When PtAg3Au3In5 (#156) is calculated with PBEsol, the volume of the conventional unit cell is 253.1 Å³, the number of atoms in the cell is 12 and the volume per atom is 21.09 Å³.

When Cs2CdBeAu2Te4 (#21) is calculated with r2SCANh, the volume of the conventional unit cell is 711.2 Å³, the number of formula units Z is 2 and the volume per atom is 35.56 Å³.